DFT results

trigonal Bi₄As₂O₃ (space group P3̄m1)
functional: rVV10
volume of the conventional unit cell (9 atoms): 194.2 Å³
volume per atom: 21.57 Å³

KHgF3 (space group Pm-3m)
functional: DFT-r2SCAN
cell volume V (5 atoms): 92.25 Å³

tetragonal Ca₄AgAl (space group P4/mmm)
functional: DFT-r2SCAN
unit cell volume (Z = 1): 186.3 Å³

tetragonal Ag₂Cu₂O(SeO₄) (space group P4/mbm)
functional: r2SCAN+rVV10
unit-cell volume: 231.4 Å³
number of atoms in the cell: 20
volume per atom: 11.57 Å³

trigonal InGaPSb (space group P3m1)
functional: DFT-PBEsol
volume of the conventional unit cell (4 atoms): 107.6 Å³

Ga2Ge2Se2S3 (space group P3m1)
functional: rev-vdW-DF2
unit cell volume (Z = 1): 184.4 Å³

triclinic C₁₄H₁₄F₃NO₃ (space group P1̄)
functional: r2SCAN+rVV10
unit-cell volume (Z = 2): 630.0 Å³
volume per atom: 9.000 Å³

tetragonal Ag₂CuGa₂ (space group I4mm)
functional: DFT-PBEsol
unit cell volume (Z = 2): 154.2 Å³
volume per atom: 15.42 Å³